| compound | symmetry | method | share of polar phonons in the pure crystal's scattering of holes at 600 K [%] | ratio of the best axis's peak power factor with holes at 600 K by AMSET to the worst axis's at that doping | peak power factor with holes at 600 K by AMSET along the best axis [μW/(cm K²)] | conductivity with 10¹⁹ holes per cm³ at 600 K by AMSET [S/cm] | mobility with 10¹⁹ holes per cm³ at 600 K by AMSET [cm²/(V s)] |
|---|---|---|---|---|---|---|---|
| CsLaTe2 | R-3m, No. 166 | AMSET without the carriers' screening of phonons (r²SCAN's bands fitted to HSE06's, with spin-orbit coupling) | 97 | 3.0 | 2.8 | 9 | 6 |
| TaRhSn | F-43m, No. 216 | AMSET without the carriers' screening of phonons (r²SCAN's bands fitted to HSE06's, with spin-orbit coupling) | 84 | 1.0 | 69.6 | 21 | 13 |